Crystal & Space group & System & Theory & Remark & Result \\
\hline
orthorhombic Ag8GeS6 & - & Ag vacancy (V_{Ag}), Wyckoff site 4a, (x, y, z) = (0.01, 0.02, 0), atomic chemical potentials minimizing the defect formation energy & r2SCAN with HSE06 band edges & - & formation energy in the 0 charge state with the Fermi level at the valence band maximum 0.96 eV; formation energy in the -1 charge state with the Fermi level at the valence band maximum 1.02 eV \\
GaAlP2 & I-42d, #122 & Al vacancy (V_{Al}), in the growth limit that most favours this defect & r2SCAN with HSE06 band edges & further charges may be stable & formation energy in the +3 charge state with the Fermi level at the valence band maximum 1.21 eV; formation energy in the +2 charge state with the Fermi level at the valence band maximum 1.91 eV; formation energy in the +1 charge state with the Fermi level at the valence band maximum 2.48 eV; formation energy in the 0 charge state with the Fermi level at the valence band maximum 3.84 eV; formation energy in the -1 charge state with the Fermi level at the valence band maximum 4.70 eV; formation energy in the -2 charge state with the Fermi level at the valence band maximum 5.88 eV \\
BiIn2GaS6 & P21/m, #11 & N-on-S substitution (N_{S}), Wyckoff 2e, fractional coordinates (0.46, 0.25, 0.73), defect formation energy minimized over allowed chemical potentials & r2SCAN+rVV10 with HSE06 band edges & further charges may be stable & formation energy in the +3 charge state with the Fermi level at the valence band maximum 1.82 eV; formation energy in the +1 charge state with the Fermi level at the valence band maximum 2.90 eV; formation energy in the -1 charge state with the Fermi level at the valence band maximum 3.81 eV \\
K2Na4Be2O5 & P42/mnm & interstitial Na, in the growth that favours it most & r2SCAN with HSE06 band edges & - & formation energy in the +1 charge state with the Fermi level at the valence band maximum -0.92 eV; formation energy in the 0 charge state with the Fermi level at the valence band maximum 3.09 eV \\
Mg2ZnSeS2 & Cmc21, #36 & Se antisite on the S site (Se_{S}), in the growth limit that most favours this defect & r2SCAN with HSE06 band edges & - & formation energy in the 0 charge state with the Fermi level at the valence band maximum -0.04 eV; formation energy in the -1 charge state with the Fermi level at the valence band maximum 4.66 eV \\
Ba3W2O9 & R-3c & interstitial O, in the growth that favours it most & r2SCAN with HSE06 band edges & further charges may be stable & formation energy in the 0 charge state with the Fermi level at the valence band maximum 2.55 eV; formation energy in the -1 charge state with the Fermi level at the valence band maximum 5.62 eV; formation energy in the -2 charge state with the Fermi level at the valence band maximum 8.69 eV \\
ZnBe3Se4 & P-43m, #215 & Al-on-Be substitution (Al_{Be}), in the growth limit that most favours this defect & r2SCAN with HSE06 band edges & - & formation energy in the +1 charge state with the Fermi level at the valence band maximum -1.47 eV; formation energy in the -1 charge state with the Fermi level at the valence band maximum 5.18 eV \\
Zn2MoO4(TeO3) & P21, #4 & Mo antisite on the Te site (Mo_{Te}), in the growth limit that most favours this defect & r2SCAN with HSE06 band edges & - & formation energy in the -4 charge state with the Fermi level at the valence band maximum 22.25 eV \\
CaGeSiO5 & C2/c, #15 & H interstitial defect (H_{i}), in the growth limit that most favours this defect & r2SCAN with HSE06 band edges & further charges may be stable & formation energy in the +1 charge state with the Fermi level at the valence band maximum -1.93 eV; formation energy in the -1 charge state with the Fermi level at the valence band maximum 7.13 eV \\
K2AgSb & Cmcm, #63 & C-on-Sb substitution (C_{Sb}), in the growth limit that most favours this defect & r2SCAN+rVV10 with HSE06 band edges & - & formation energy in the +2 charge state with the Fermi level at the valence band maximum 4.00 eV; formation energy in the +1 charge state with the Fermi level at the valence band maximum 3.68 eV; formation energy in the 0 charge state with the Fermi level at the valence band maximum 4.16 eV; formation energy in the -1 charge state with the Fermi level at the valence band maximum 5.51 eV \\
CaAl2SiO6 & Cc & Si on Al's site, site 4a at 0.3 0.4 0.97, in the growth that favours it most & r2SCAN with HSE06 band edges & - & formation energy in the +1 charge state with the Fermi level at the valence band maximum -4.67 eV; formation energy in the -1 charge state with the Fermi level at the valence band maximum 6.74 eV \\
WMoS4 & Amm2, #38 & W antisite on the Mo site (W_{Mo}), in the growth limit that most favours this defect & r2SCAN+rVV10 with HSE06 band edges & - & formation energy in the 0 charge state with the Fermi level at the valence band maximum 0.04 eV \\
antifluorite Na2Se & Fm-3m & Li on Na's site, in the growth that favours it most & r2SCAN+rVV10 with HSE06 band edges & - & formation energy in the 0 charge state with the Fermi level at the valence band maximum 0.31 eV \\
BaTi5O11 & P21/c, #14 & O vacancy (V_{O}), Wyckoff 4e, fractional coordinates (0.48, 0.24, 0.24), defect formation energy minimized over allowed chemical potentials & r2SCAN with HSE06 band edges & further charges may be stable & formation energy in the +2 charge state with the Fermi level at the valence band maximum -5.47 eV \\
SiAsTe3 & R-3 & Sb on Te's site, in the growth that favours it most & r2SCAN+rVV10 with HSE06 band edges & - & formation energy in the 0 charge state with the Fermi level at the valence band maximum 1.08 eV; formation energy in the -1 charge state with the Fermi level at the valence band maximum 1.08 eV \\
C18H32CdN6O8 & C2 & C vacancy, site 4c at 0.16 0.72 0.32, in equilibrium with the phases into which the crystal would decompose & r2SCAN+rVV10 with HSE06 band edges & further charges may be stable & formation energy in the 0 charge state with the Fermi level at the valence band maximum 0.61 eV \\